Task: estimate the HSE06 hybrid DFT result for a V_Si center in chalcopyrite As2BeSi (space group I-42d) (remark: further charges may be stable).
Answer: (2+/1+) thermodynamic transition level above the valence band edge 0.08 eV, (2+/1+) thermodynamic transition level below the conduction band edge 1.58 eV, (1+/0) thermodynamic transition level above the valence band edge 0.50 eV, (1+/0) thermodynamic transition level below the conduction band edge 1.16 eV, (0/2−) thermodynamic transition level above the valence band edge 1.40 eV and (0/2−) thermodynamic transition level below the conduction band edge 0.26 eV

Task: estimate the r2SCAN with HSE06 band edges result for a Fe_Sr center in rock-salt strontia.
Answer: (0/1−) thermodynamic transition level above the valence band edge 4.33 eV

Q: What does HSE06 hybrid DFT give for La on Zr's site next to Ta on Hf's site in HfZrO4 (space group Pc) (an ordered alloy) (remark: the host may rearrange around La_Zr–Ta_Hf(+2))?
A: The (2+/1+) thermodynamic transition level above the valence band edge is 0.42 eV and the (2+/1+) thermodynamic transition level below the conduction band edge is 5.16 eV.

Task: estimate the HSE06 hybrid DFT result for Si vacancy in 4H-SiC (space group P63mc) (remark: v_Si can rearrange into a lower defect).
Answer: (0/1−) thermodynamic transition level above the valence band edge 1.30 eV, (0/1−) thermodynamic transition level below the conduction band edge 1.84 eV, (1−/2−) thermodynamic transition level above the valence band edge 2.42 eV, (1−/2−) thermodynamic transition level below the conduction band edge 0.72 eV, (2−/3−) thermodynamic transition level above the valence band edge 2.69 eV and (2−/3−) thermodynamic transition level below the conduction band edge 0.45 eV